{"formula": "fluorite hafnium(II) hydride", "xc": "DFT-PBE", "unit-cell volume (12 atoms) [Å³]": 105.9}
{"formula": "B31 Cu1 N32", "sg": "Imm2, no. 44", "xc": "r2SCAN+rVV10", "unit-cell volume [Å³]": 1144, "number of formula units Z": 2}
{"formula": "TiSi3O8", "sg": "R-3m", "xc": "MACE-MPA-0 (machine-learned potential)", "unit-cell volume (hexagonal axes, 72 atoms) [Å³]": 1366}
{"formula": "Au5 Cu1", "sg": "P-62m, no. 189", "xc": "SevenNet-l3i5 (machine-learned potential)", "unit-cell volume [Å³]": 103.5, "number of atoms in the cell": 6}